{"compound": "plumbous bromide", "space_group": "R3̄m", "method": "r²SCAN+rVV10", "magnetic moment per formula unit [μB]": 0.00}
{"compound": "PrW₄C₄", "space_group": "I4/m", "method": "r2SCAN", "remark": "4f moments left out", "magnetic moment per formula unit [μB]": 0.00}
{"compound": "CdMn₂SnO₆", "space_group": "R3", "method": "AM05", "magnetic moment per formula unit [μB]": 8.0}
{"compound": "RbFeSe₂", "space_group": "I4̄2d", "method": "r²SCAN+rVV10", "magnetic moment per formula unit [μB]": 0.00}
{"compound": "Ag₂MnGeS₄", "space_group": "I4̄", "method": "r2SCAN", "magnetic moment per formula unit [μB]": 0.00}
{"compound": "lithium yttrium tetrafluoride", "space_group": "Ia3̄d", "method": "r2SCAN", "magnetic moment per formula unit [μB]": 0.00}
{"compound": "Ba₅V₅O₁₄", "space_group": "P3̄m1", "method": "r2SCAN", "magnetic moment per formula unit [μB]": 7.00}
{"compound": "HfZrV2S8", "space_group": "P2/m", "method": "TPSS", "remark": "another spin order may be lower", "magnetic moment per formula unit [μB]": 2.04}